Computed values

| Crystal | Symmetry | Method | Compression modulus [GPa] | observed |
|---|---|---|---|---|
| Mg3Hf2Ru | P4/mmm | DFT (PBEsol) | 71 | - |
| AuCa2P2Pd | P-6m2 | MACE-MPA-0 (machine-learned potential) | 78 | - |
| Fe6Ni5Cu | Cmmm | r2SCAN meta-GGA | 190 | - |
| C12H8CoN8 | P-1 | r2SCAN+rVV10 | 17 | - |
| N15Sc4Zr8 | C2/m | r2SCAN meta-GGA | 191 | - |
| Bi2NNb3 | I4/mmm | r2SCAN meta-GGA | 52 | - |
| BaP2 | P21/c | r2SCAN+rVV10 | 42 | - |
| SrRu2Al10 | Cmcm | r2SCAN meta-GGA | 111 | - |
| Ni3Ga | I4/mmm | DFT (PBEsol) | 208 | - |
| Sr4MgIn3 | R-3m | PET-OMat-S (machine-learned potential) | 25 | - |
| double perovskite Ba2LuO6Ru | - | r2SCAN meta-GGA | 154 | - |
| Heusler Cu2InY | - | r2SCAN meta-GGA | 94 | - |
| B2K2La2O7 | P21/c | r2SCAN meta-GGA | 81 | - |
| LaCuZnSi2 | I-4m2 | r2SCAN meta-GGA | 101 | - |
| CaGeN2 | Pca21 | r2SCAN meta-GGA | 132 | - |
| Mg3Sc3Y | P63/m | r2SCAN meta-GGA | 47 | - |
| Mn2GaN | P63/mmc | r2SCAN meta-GGA | 81 | - |
| LiAg3TiSe3S | R3m | PBEsol+U | 34 | - |
| Au2CuGa3Sn3Zr3 | P-1 | r2SCAN meta-GGA | 113 | - |
| AgMgSe4Sn | Imma | r2SCAN+rVV10 | 46 | - |
| Ag2BiY5 | I4/mcm | r2SCAN meta-GGA | 60 | - |
| zinc-blende cadmium monosulfide | F-43m | r2SCAN meta-GGA | 60 | CdS (P63mc): bulk modulus 64.3 GPa |
| Rb3CrBr6 | R-3c | r2SCAN+U+rVV10 | 12 | - |
| K2Pt(CN)4 (dipotassium tetracyanoplatinate) | Pccn | r2SCAN+rVV10 | 19 | - |